Simulation summary

double perovskite Sr2EuSbO6 was studied in r2SCAN and HSE06, where its static dielectric constant equals 17. In the lab, Sr2EuSbO6 (tetragonal) shows a static permittivity of 10.8 (at 1 MHz). LaMg2Cu9 (P6_3/mmc) was studied in r²SCAN, where its colour CIELAB (L*) equals 83, its colour CIELAB (a*) equals 6, its colour CIELAB (b*) equals 4 and its colour CIELAB (C*) equals 8. Within r²SCAN, Co2TaGa (P6_3/mmc) is found to have a plasma frequency of 1.77 eV, a rms Fermi velocity of 2.41 ×10⁵ m/s, a resistivity times mean free path of 42.8 ×10⁻¹⁶ Ω m², a lowest plasma frequency of 1.70 eV, a highest plasma frequency of 1.80 eV and a resistivity times mean free path along best axis of 41.4 ×10⁻¹⁶ Ω m². Within r²SCAN, Hf3ZrN2 (P-3m1) is found to have a states at the Fermi level per eV per atom of its element (Hf 5d) of 0.91, a states at the Fermi level per eV per atom of its element (Zr 4d) of 0.86 and a states at the Fermi level per eV per atom of its element (N 2p) of 0.13. Ni2Pt (Pm) was studied in r²SCAN, where its plasma frequency equals 5.04 eV, its rms Fermi velocity equals 3.29 ×10⁵ m/s, its resistivity times mean free path equals 8.39 ×10⁻¹⁶ Ω m², its lowest plasma frequency equals 4.70 eV, its highest plasma frequency equals 5.45 eV and its resistivity times mean free path along best axis equals 7.60 ×10⁻¹⁶ Ω m². Within r²SCAN, CaRhGa4 (Cmcm) is found to have a mean Bader charge (Ca) of 1.35 e, a mean Bader charge (Rh) of -1.14 e and a mean Bader charge (Ga) of -0.05 e. Ba2YInO5 (Cmc2_1) (600 K) was studied in r²SCAN, where its frequency below which heat is carried in 100 nm grains (50%) equals 70 cm-1 and its frequency below which heat is carried in 100 nm grains (90%) equals 221 cm-1. KTiSn2Cl8 (P2/m) was studied in r2SCAN+U+rVV10, where its volume equals 28 Å³ per atom.